First-principles data

C10H20O2 in P21 | r2SCAN+rVV10 | C 2p orbital occupancy per atom 3.0 | occupied C 2p band center relative to the valence band maximum -3.84 eV | H 1s orbital occupancy per atom 0.7 | occupied H 1s band center relative to the valence band maximum -4.35 eV | O 2p orbital occupancy per atom 4.8 | occupied O 2p band center relative to the valence band maximum -3.18 eV
CsTl3Se2 in C2/m | r2SCAN+rVV10 | Cs 5p orbital occupancy per atom 5.9 | occupied Cs 5p band center relative to the valence band maximum -8.95 eV | Tl 6s orbital occupancy per atom 1.7 | occupied Tl 6s band center relative to the valence band maximum -5.05 eV | Tl 6p orbital occupancy per atom 1.2 | Se 4p orbital occupancy per atom 4.7
MnRh5S in P4/mmm | r2SCAN | Mn 3d orbital occupancy per atom 5.5 | normalized first moment of the occupied Mn 3d projected density of states about EF -2.70 eV | Rh 4d orbital occupancy per atom 8.3 | normalized first moment of the occupied Rh 4d projected density of states about EF -2.73 eV | S 3p orbital occupancy per atom 4.1 | normalized first moment of the occupied S 3p projected density of states about EF -7.08 eV
Ru2AuGa3 in P4/mmm | r2SCAN | Ru 4d orbital occupancy per atom 7.5 | normalized first moment of the occupied Ru 4d projected density of states about EF -2.35 eV | Au 5d orbital occupancy per atom 9.6 | normalized first moment of the occupied Au 5d projected density of states about EF -5.56 eV | Ga 4s orbital occupancy per atom 1.0 | normalized first moment of the occupied Ga 4s projected density of states about EF -7.72 eV
Cs2RbNpF8 in I-4m2 | r2SCAN+U | Cs 5p orbital occupancy per atom 5.9 | occupied Cs 5p band center relative to the valence band maximum -5.34 eV | Rb 4p orbital occupancy per atom 6.0 | occupied Rb 4p band center relative to the valence band maximum -7.93 eV | Np 6d orbital occupancy per atom 1.2 | occupied Np 6d band center relative to the valence band maximum -3.45 eV
Fe10O11 in P-1 | r2SCAN+U | Fe 3d orbital occupancy per atom 6.1 | occupied Fe 3d band center relative to the valence band maximum -4.24 eV | O 2p orbital occupancy per atom 5.2 | occupied O 2p band center relative to the valence band maximum -4.40 eV
CaSnS3 in R-3 | r2SCAN | Sn 5s orbital occupancy per atom 1.2 | occupied Sn 5s band center relative to the valence band maximum -7.49 eV | Sn 5p orbital occupancy per atom 1.9 | S 3p orbital occupancy per atom 4.9 | occupied S 3p band center relative to the valence band maximum -1.55 eV
C34H28S2 in P-1 | r2SCAN+rVV10 | C 2p orbital occupancy per atom 3.1 | occupied C 2p band center relative to the valence band maximum -5.85 eV | H 1s orbital occupancy per atom 0.7 | occupied H 1s band center relative to the valence band maximum -5.94 eV | S 3p orbital occupancy per atom 3.9 | occupied S 3p band center relative to the valence band maximum -4.44 eV